Simulation summary

Formula & Space group & Method & Result \\
\hline
RbZn4P3 & P4/mmm & DFT (r2SCAN) & unit cell volume (Z = 1) 165.0 Å³ \\
Zr$_3$Co$_4$Sn$_3$ & #44 & r2SCAN+rVV10 & unit cell volume 348.4 Å³; number of formula units Z 2 \\
Sr$_{10}$N$_4$SeS$_3$ & #1 & DFT-PBEsol & unit cell volume 444.3 Å³; number of formula units Z 1 \\
Sc$_3$As$_2$S & #164 & DFT-PBEsol & unit cell volume 113.4 Å³; number of atoms in the cell 6 \\